Q: What does r2SCAN+D4 give for monoclinic potassium peroxide (KO) in C2/m?
A: The unit cell volume is 153.4 Å³, the number of atoms in the cell is 8 and the volume per atom is 19.18 Å³.

Task: estimate the r²SCAN result for hexagonal TiVB4 in P6/mmm.
Answer: conventional cell volume (Z = 1) 48.72 Å³

Task: estimate the r2SCAN+rVV10 result for cubic copper(II) sulfide (CuS) in F-43m.
Answer: conventional cell volume (8 atoms) 136.2 Å³

Q: What does GGA-PBE give for palladinite (palladium oxide)?
A: The cell volume V is 52.11 Å³ and the number of formula units Z is 2.

Task: estimate the SevenNet-0 (machine-learned potential) result for Pb4SeTe3 in P4/mmm.
Answer: cell volume V (8 atoms) 273.1 Å³ and volume per atom 34.13 Å³

Task: estimate the r²SCAN result for marcasite-type iron diphosphide.
Answer: unit cell volume 75.48 Å³ and number of formula units Z 2

Task: estimate the PET-OMAD-S (machine-learned potential) result for tetragonal Y3Rh2Pt in P4/mmm.
Answer: volume of the unit cell 118.2 Å³ and number of atoms in the cell 6

Q: What does r2SCAN+SOC give for rhombohedral WV2C2 in R-3m?
A: The cell volume (hexagonal axes, 15 atoms) is 160.8 Å³.

Task: estimate the r²SCAN result for Ta3GaC in Cmcm.
Answer: conventional cell volume (20 atoms) 291.6 Å³

Q: What does HSE06+D3 give for triclinic AgNCO in P-1?
A: The unit cell volume (Z = 4) is 250.5 Å³.

Q: What does BEEF-vdW give for rhombohedral Sr2TeI2 in R-3m?
A: The cell volume V (hexagonal axes, Z = 3) is 684.4 Å³.

Q: What does r2SCAN+D3(BJ) give for Al5GaSe6 in Cm?
A: The cell volume is 594.7 Å³ and the number of atoms in the cell is 24.

Task: estimate the HISS result for monoclinic barium metaniobate (BaNb2O6) in C2/m.
Answer: unit cell volume (18 atoms) 278.9 Å³

Task: estimate the r²SCAN result for CrB-type yttrium monosilicide in Cmcm.
Answer: unit-cell volume 173.8 Å³ and number of formula units Z 4

Task: estimate the PET-MAD-S 1.6 (machine-learned potential) result for hexagonal magnesium sulfide (MgS) in P6_3mc.
Answer: unit cell volume (8 atoms) 181.7 Å³

Task: estimate the r²SCAN result for Ca2PdAu6 in P-3m1.
Answer: volume of the unit cell (Z = 1) 182.8 Å³ and volume per atom 20.31 Å³

Task: estimate the GGA-PBEsol result for rhombohedral Cd2BiSbO6 in R-3.
Answer: volume of the unit cell (hexagonal axes, 30 atoms) 427.0 Å³

Task: estimate the r²SCAN result for Zr5Cr in Cmmm (remark: doubtful: the cells may be in different spin or electronic states, so their differences needn't come from the stated change).
Answer: unit-cell volume (Z = 2) 263.2 Å³

Task: estimate the r²SCAN result for monoclinic AgIn in C2/m.
Answer: unit-cell volume 83.96 Å³, number of formula units Z 2 and volume per atom 20.99 Å³

Task: estimate the GGA-PBE result for vacancy-ordered double perovskite rubidium hafnium chloride.
Answer: unit cell volume 1140 Å³ and number of formula units Z 4

Task: estimate the r²SCAN result for Ba3W2O9 in R-3c.
Answer: volume of the unit cell (hexagonal axes, 84 atoms) 1251 Å³ and volume per atom 14.89 Å³

Q: What does LDA give for orthorhombic In2GaAl2As5 in Imm2?
A: The unit cell volume is 485.0 Å³ and the number of formula units Z is 2.

Q: What does GGA-PBEsol give for cubic TbNi4Au in F-43m?
A: The unit cell volume (Z = 4) is 321.4 Å³.

Q: What does r²SCAN give for tetragonal LaMg6In2 in P4/mmm?
A: The volume of the unit cell is 224.5 Å³, the number of formula units Z is 1 and the volume per atom is 24.95 Å³.

Q: What does LDA give for hexagonal yttrium nickelate (YNiO3) in P6_3/mmc?
A: The unit cell volume is 113.9 Å³ and the number of atoms in the cell is 10.

Q: What does r2SCAN+D3(BJ)-ATM give for rhombohedral La6NbO12 in R-3?
A: The cell volume (hexagonal axes, 57 atoms) is 910.9 Å³.

Q: What does MACE-MPA-0 (machine-learned potential) give for orthorhombic Mn2SeSO8 in Amm2?
A: The conventional cell volume is 325.0 Å³ and the number of formula units Z is 2.

Task: estimate the r2SCAN+U result for orthorhombic potassium copper trichloride (KCuCl3) in Ibam.
Answer: unit-cell volume 475.0 Å³ and number of formula units Z 4

Q: What does MS-PBEl give for tetragonal Sr2LiAuO4 in P4/mmm?
A: The conventional cell volume is 114.8 Å³ and the number of atoms in the cell is 8.

Task: estimate the GGA-PBEsol result for orthorhombic Zn2Hg2SSeTe2 in Cmm2.
Answer: unit cell volume 436.1 Å³ and number of formula units Z 2

Task: estimate the SevenNet-l3i5 (machine-learned potential) result for orthorhombic barium zincate (BaZnO2) in Pna2_1.
Answer: unit cell volume (Z = 4) 286.4 Å³

Q: What does r2SCAN+rVV10 give for tetragonal Sc2SbTe in P4/mmm?
A: The unit cell volume is 100.4 Å³, the number of formula units Z is 1 and the volume per atom is 25.09 Å³.